Compound, Space group, System, Method, Remark, Result
wurtz-stannite AgCd₂GaS₄, -, electron carriers, r2SCAN+SOC, -, maximum power factor divided by relaxation time at 300 K 1.7 ×10¹⁰ W/(m K² s); maximum power factor divided by relaxation time at 600 K 4.5 ×10¹⁰ W/(m K² s); maximum power factor divided by relaxation time at 900 K 8.1 ×10¹⁰ W/(m K² s)
O₁₄P₄Rh₂Sr, P1̄, electron carriers, HSE06+SOC, -, maximum power factor divided by relaxation time at 300 K 16 ×10¹⁰ W/(m K² s); maximum power factor divided by relaxation time at 600 K 31 ×10¹⁰ W/(m K² s); maximum power factor divided by relaxation time at 900 K 34 ×10¹⁰ W/(m K² s)
As₂K₂Si, Ibam, hole-type charge carriers, HSE06+SOC, -, maximum power factor divided by relaxation time at 300 K 9.2 ×10¹⁰ W/(m K² s); maximum power factor divided by relaxation time at 600 K 21 ×10¹⁰ W/(m K² s); maximum power factor divided by relaxation time at 900 K 28 ×10¹⁰ W/(m K² s)
ZnBe2S3, Fdd2, holes, r2SCAN+SOC, -, maximum power factor divided by relaxation time at 300 K 15 ×10¹⁰ W/(m K² s); maximum power factor divided by relaxation time at 600 K 41 ×10¹⁰ W/(m K² s); maximum power factor divided by relaxation time at 900 K 67 ×10¹⁰ W/(m K² s)
LaTeF, P63/mmc, electrons, r2SCAN+SOC, -, maximum power factor divided by relaxation time at 300 K 2.3 ×10¹⁰ W/(m K² s); maximum power factor divided by relaxation time at 900 K 20 ×10¹⁰ W/(m K² s)
BiCdClO₂, P2₁/m, electron carriers, HSE06+SOC, -, largest ratio of power factor to scattering time at 600 K with a thermopower of at least 100 μV/K in magnitude 18 ×10¹⁰ W/(m K² s)
omeiite (As₂Os), -, electron carriers, HSE06+SOC, -, maximum power factor divided by relaxation time at 300 K 15 ×10¹⁰ W/(m K² s); maximum power factor divided by relaxation time at 600 K 51 ×10¹⁰ W/(m K² s); maximum power factor divided by relaxation time at 900 K 93 ×10¹⁰ W/(m K² s)
zinc gallium selenide, P4̄2m, hole-type charge carriers, HSE06+SOC, -, maximum power factor divided by relaxation time at 300 K 12 ×10¹⁰ W/(m K² s); maximum power factor divided by relaxation time at 600 K 42 ×10¹⁰ W/(m K² s); maximum power factor divided by relaxation time at 900 K 71 ×10¹⁰ W/(m K² s)
SnSb2Te4, R-3m, electrons, HSE06+SOC, -, maximum power factor divided by relaxation time at 300 K 19 ×10¹⁰ W/(m K² s); maximum power factor divided by relaxation time at 600 K 67 ×10¹⁰ W/(m K² s); maximum power factor divided by relaxation time at 900 K 110 ×10¹⁰ W/(m K² s)
Cu₂SeTe₂Zr, C2/m, hole-type charge carriers, HSE06+SOC, -, maximum power factor divided by relaxation time at 300 K 3.4 ×10¹⁰ W/(m K² s); maximum power factor divided by relaxation time at 600 K 9.4 ×10¹⁰ W/(m K² s); maximum power factor divided by relaxation time at 900 K 18 ×10¹⁰ W/(m K² s)
Bi₂Cu₂O₂SeTe, P4mm, electron carriers, HSE06+SOC, -, maximum power factor divided by relaxation time at 600 K 26 ×10¹⁰ W/(m K² s); maximum power factor divided by relaxation time at 900 K 47 ×10¹⁰ W/(m K² s)
chalcopyrite CdSb₂Si, -, electron carriers, r2SCAN+SOC, "The undoped crystal's own electrons and holes change the coefficient by 10 μV/K or more up to 10¹⁸ per cm³ at 900 K, and the second set's often at heavier doping and lower temperature too. Those values hang on the gap, and on giving electrons and holes the same relaxation time. r2SCAN usually makes a gap too narrow. HSE06 gives these bands a gap of 0.84 eV", largest ratio of power factor to scattering time at 300 K with a thermopower of at least 100 μV/K in magnitude 12 ×10¹⁰ W/(m K² s); largest ratio of power factor to scattering time at 600 K with a thermopower of at least 100 μV/K in magnitude 44 ×10¹⁰ W/(m K² s)
As₂OSr₄, I4/mmm, hole-type charge carriers, HSE06+SOC, -, maximum power factor divided by relaxation time at 300 K 7.6 ×10¹⁰ W/(m K² s); maximum power factor divided by relaxation time at 600 K 17 ×10¹⁰ W/(m K² s); maximum power factor divided by relaxation time at 900 K 31 ×10¹⁰ W/(m K² s)
Cd₃ZnS₄ (cadmium zinc sulfide), P4̄3m, electron carriers, r2SCAN+SOC, -, maximum power factor divided by relaxation time at 300 K 1.6 ×10¹⁰ W/(m K² s); maximum power factor divided by relaxation time at 600 K 4.5 ×10¹⁰ W/(m K² s); maximum power factor divided by relaxation time at 900 K 8.0 ×10¹⁰ W/(m K² s)
Ba₂OSe, P4/nmm, hole-type charge carriers, r2SCAN+SOC, -, maximum power factor divided by relaxation time at 300 K 17 ×10¹⁰ W/(m K² s); maximum power factor divided by relaxation time at 600 K 41 ×10¹⁰ W/(m K² s); maximum power factor divided by relaxation time at 900 K 57 ×10¹⁰ W/(m K² s)
AsBePSi, I2₁2₁2₁, hole-type charge carriers, r2SCAN+SOC, -, maximum power factor divided by relaxation time at 300 K 12 ×10¹⁰ W/(m K² s); maximum power factor divided by relaxation time at 600 K 41 ×10¹⁰ W/(m K² s); maximum power factor divided by relaxation time at 900 K 77 ×10¹⁰ W/(m K² s)
double perovskite BiCs₂F₆Na, -, hole-type charge carriers, r2SCAN+SOC, "The holes are so heavy that they may hop rather than move in bands, which the calculation assumes", maximum power factor divided by relaxation time at 300 K 17 ×10¹⁰ W/(m K² s); maximum power factor divided by relaxation time at 600 K 19 ×10¹⁰ W/(m K² s); maximum power factor divided by relaxation time at 900 K 18 ×10¹⁰ W/(m K² s)
ZnAl4O7, C2/c, electrons, r2SCAN+SOC, -, maximum power factor divided by relaxation time at 300 K 2.7 ×10¹⁰ W/(m K² s); maximum power factor divided by relaxation time at 600 K 7.5 ×10¹⁰ W/(m K² s); maximum power factor divided by relaxation time at 900 K 14 ×10¹⁰ W/(m K² s)
Ag₂HgSSe₃Si, Cm, hole-type charge carriers, r2SCAN+SOC, "The undoped crystal's own electrons and holes change the coefficient by 10 μV/K or more up to 10¹⁸ per cm³ at 600 K and up to 10¹⁹ at 900 K, and the second set's often at heavier doping and lower temperature too. Those values, of which some even have their sign reversed, hang on the gap, and on giving electrons and holes the same relaxation time. r2SCAN usually makes a gap too narrow. HSE06 gives these bands a gap of 1.21 eV", maximum power factor divided by relaxation time at 300 K 9.2 ×10¹⁰ W/(m K² s); maximum power factor divided by relaxation time at 600 K 24 ×10¹⁰ W/(m K² s); maximum power factor divided by relaxation time at 900 K 38 ×10¹⁰ W/(m K² s)
lead zirconate, Cm, hole-type charge carriers, r2SCAN+SOC, -, maximum power factor divided by relaxation time at 300 K 9.8 ×10¹⁰ W/(m K² s); maximum power factor divided by relaxation time at 600 K 30 ×10¹⁰ W/(m K² s); maximum power factor divided by relaxation time at 900 K 47 ×10¹⁰ W/(m K² s)
BaSnGe3O9, P-6c2, electrons, r2SCAN+SOC, -, maximum power factor divided by relaxation time at 300 K 2.6 ×10¹⁰ W/(m K² s); maximum power factor divided by relaxation time at 600 K 7.0 ×10¹⁰ W/(m K² s); maximum power factor divided by relaxation time at 900 K 13 ×10¹⁰ W/(m K² s)
indium nitride, -, hole-type charge carriers, HSE06+SOC, -, maximum power factor divided by relaxation time at 300 K 12 ×10¹⁰ W/(m K² s); maximum power factor divided by relaxation time at 600 K 34 ×10¹⁰ W/(m K² s); maximum power factor divided by relaxation time at 900 K 59 ×10¹⁰ W/(m K² s)
AsBi₃Se₃, P2₁/m, electron carriers, HSE06+SOC, -, largest ratio of power factor to scattering time at 300 K with a thermopower of at least 100 μV/K in magnitude 8.7 ×10¹⁰ W/(m K² s); largest ratio of power factor to scattering time at 600 K with a thermopower of at least 100 μV/K in magnitude 26 ×10¹⁰ W/(m K² s)
SrAgScSe₃ (strontium silver scandium selenide), P2₁/m, hole-type charge carriers, r2SCAN+SOC, "The undoped crystal's own electrons and holes change the coefficient by 10 μV/K or more up to 10¹⁸ per cm³ at 900 K, and the second set's often at heavier doping and lower temperature too. Those values hang on the gap, and on giving electrons and holes the same relaxation time. r2SCAN usually makes a gap too narrow. HSE06 gives these bands a gap of 1.40 eV", maximum power factor divided by relaxation time at 300 K 5.3 ×10¹⁰ W/(m K² s); maximum power factor divided by relaxation time at 600 K 12 ×10¹⁰ W/(m K² s); maximum power factor divided by relaxation time at 900 K 18 ×10¹⁰ W/(m K² s)
GaAl₂Te₃ (gallium aluminum telluride), C2/m, electron carriers, HSE06+SOC, -, largest ratio of power factor to scattering time at 300 K with a thermopower of at least 100 μV/K in magnitude 16 ×10¹⁰ W/(m K² s)
CuMg₂GaSe₄ (copper magnesium gallium selenide), I4̄2m, hole-type charge carriers, r2SCAN+SOC, -, maximum power factor divided by relaxation time at 300 K 16 ×10¹⁰ W/(m K² s); maximum power factor divided by relaxation time at 600 K 33 ×10¹⁰ W/(m K² s); maximum power factor divided by relaxation time at 900 K 38 ×10¹⁰ W/(m K² s)
Mg₃Al₁₄O₂₄ (magnesium aluminum oxide), Cm, electron carriers, HSE06+SOC, -, maximum power factor divided by relaxation time at 300 K 2.6 ×10¹⁰ W/(m K² s); maximum power factor divided by relaxation time at 600 K 7.2 ×10¹⁰ W/(m K² s); maximum power factor divided by relaxation time at 900 K 13 ×10¹⁰ W/(m K² s)
Ca₂Ga₂S₃Se₂, P3̄m1, electron carriers, HSE06+SOC, -, maximum power factor divided by relaxation time at 300 K 2.4 ×10¹⁰ W/(m K² s); maximum power factor divided by relaxation time at 600 K 6.0 ×10¹⁰ W/(m K² s); maximum power factor divided by relaxation time at 900 K 9.3 ×10¹⁰ W/(m K² s)
CdAsP, I212121, electrons, HSE06+SOC, -, largest ratio of power factor to scattering time at 300 K with a thermopower of at least 100 μV/K in magnitude 4.7 ×10¹⁰ W/(m K² s)
filled skutterudite P₁₂Ru₄Th, -, hole-type charge carriers, r2SCAN+SOC, "The undoped crystal's own electrons and holes change the coefficient by 10 μV/K or more up to 10¹⁸ per cm³ at 300 K, up to 10¹⁹ at 600 K and up to 10²⁰ at 900 K, and the second set's often at heavier doping and lower temperature too. Those values hang on the gap, and on giving electrons and holes the same relaxation time. r2SCAN usually makes a gap too narrow. HSE06 gives these bands a gap of 0.37 eV", maximum power factor divided by relaxation time at 300 K 2.0 ×10¹⁰ W/(m K² s); maximum power factor divided by relaxation time at 600 K 5.2 ×10¹⁰ W/(m K² s); maximum power factor divided by relaxation time at 900 K 8.5 ×10¹⁰ W/(m K² s)
CdCu₂SSnTe₃, Cm, electron carriers, r2SCAN+SOC, "The undoped crystal's own electrons and holes change the coefficient by 10 μV/K or more up to 10¹⁸ per cm³ at 300 K, up to 10¹⁹ at 600 K and up to 10¹⁹ at 900 K, and the second set's often at heavier doping and lower temperature too. Those values hang on the gap, and on giving electrons and holes the same relaxation time. r2SCAN usually makes a gap too narrow. HSE06 gives these bands a gap of 0.62 eV", maximum power factor divided by relaxation time at 300 K 2.7 ×10¹⁰ W/(m K² s); maximum power factor divided by relaxation time at 600 K 9.2 ×10¹⁰ W/(m K² s); maximum power factor divided by relaxation time at 900 K 18 ×10¹⁰ W/(m K² s)
Sr2Ag2ZrS5, C2/m, electrons, r2SCAN+SOC, "The undoped crystal's own electrons and holes change the coefficient by 10 μV/K or more up to 10¹⁸ per cm³ at 600 K and up to 10¹⁹ at 900 K, and the second set's often at heavier doping and lower temperature too. Those values hang on the gap, and on giving electrons and holes the same relaxation time. r2SCAN usually makes a gap too narrow. HSE06 gives these bands a gap of 1.16 eV", maximum power factor divided by relaxation time at 300 K 6.6 ×10¹⁰ W/(m K² s); maximum power factor divided by relaxation time at 600 K 15 ×10¹⁰ W/(m K² s); maximum power factor divided by relaxation time at 900 K 23 ×10¹⁰ W/(m K² s)